| Formula | Symmetry | Theory | Remark | Result |
|---|---|---|---|---|
| CoS2(100)/Cs2Se3(010) interface | - | r²SCAN+rVV10 | this method failed a lab check: work of separation | work per unit area to separate the interface into two free surfaces 0.40 J m-2 |
| MgZr4O9 | No. 12 | r2SCAN | - | avg. on-site spring constant k of Mg 182 N/m; avg. on-site spring constant k of Zr 359 N/m; avg. on-site spring constant k of O 216 N/m |